Calculated properties

r2SCAN predicts that AgMg2InS4 in Cm, No. 8 (for T = 300 K) has a frequency below which heat is carried (50%) of 72 cm-1 and a frequency below which heat is carried (90%) of 197 cm-1.

HSE06 gives cadmium stannate in C2/m, No. 12 (remark: without LO-TO splitting) a top optical phonon of 665 cm⁻¹.

r2SCAN gives Cr2N in P-31m (at 300 K) a frequency below which heat is carried (50%) of 125 cm-1 and a frequency below which heat is carried (90%) of 211 cm-1.

r2SCAN with HSE06 band edges predicts that a vacancy on the Ge sublattice in SrGe2P2 in P42mc, No. 105 (Wyckoff 4e, x = 0.33, y = 0.5, z = 0.37) (remark: further charges may be stable) has a unpaired electrons (charge +2) of 0.00, a unpaired electrons (charge +1) of 1, a unpaired electrons (charge 0) of 0.00 and a unpaired electrons (charge -4) of 0.00.

r2SCAN with spin–orbit coupling gives hole carriers in RbAuI3 in C2/m, No. 12 (remark: The undoped crystal's own electrons and holes change the coefficient by 10 μV/K or more up to 10¹⁹ per cm³ at 600 K and up to 10²⁰ at 900 K, and the second set's often at heavier doping and lower temperature too. Those values, of which some even have their sign reversed, hang on the gap, and on giving electrons and holes the same relaxation time. r2SCAN usually makes a gap too narrow. HSE06 gives these bands a gap of 0.79 eV) a Seebeck coefficient at 600 K (doping 1e+18 per cm³) of 87 μV/K, a Seebeck coefficient at 600 K (doping 1e+19 per cm³) of 412 μV/K, a Seebeck coefficient at 600 K (doping 1e+20 per cm³) of 238 μV/K and a Seebeck coefficient at 600 K (doping 1e+21 per cm³) of 69 μV/K.

rVV10 gives a two-dimensional (2D) nanosheet of PdCuBr6 in C2/m, No. 12 (2 layers thick) a cleavage energy of 0.4 J/m².

r2SCAN+rVV10 predicts that C6H10Cu4I4N8S2 in P-1, No. 2 has an elastic constant (C44) of 11.5 GPa, an elastic constant (C55) of 11.5 GPa, an elastic constant (C66) of 7.2 GPa, an elastic constant (C14) of -2.1 GPa, an elastic constant (C15) of 3.9 GPa and an elastic constant (C16) of 1.7 GPa.

r2SCAN+D3(BJ) gives WHfS4 in Cmm2 an energy of formation of -1.2 eV per atom.

r2SCAN gives a (21-31) slab of KPd3Hg2 in P6/mmm, No. 191 a work function of 3.8 eV.

r2SCAN+rVV10 predicts that Mg2Zn3Se4Te in R3m, No. 160 has a hole mass (harmonic mean over directions) of 0.461 m_e.

r2SCAN predicts that Y2Rh3Si5 in C2/c, No. 15 has a states at the Fermi level per eV per atom of its element (Y 4d) of 0.45, a states at the Fermi level per eV per atom of its element (Rh 4d) of 0.48 and a states at the Fermi level per eV per atom of its element (Si 3p) of 0.22.

r2SCAN predicts that Sr2AgSn3 in Pmm2 has a mean Bader charge (Sr) of 1.41 e, a mean Bader charge (Ag) of -0.68 e and a mean Bader charge (Sn) of -0.72 e.